First-principles data

Q: What does r²SCAN give for Y₄Mg₃Au₁₀ in Cmce, no. 64?
A: The energy above hull is 0.0 meV/atom, the cohesive energy is 4.12 eV/atom, the states at Fermi level is 0.43 per eV per atom, the unenhanced Sommerfeld coefficient is 17.3 mJ/(mol K²), the density is 11.62 g/cm³ and the formation energy with spin-orbit coupling is -0.854 eV/atom.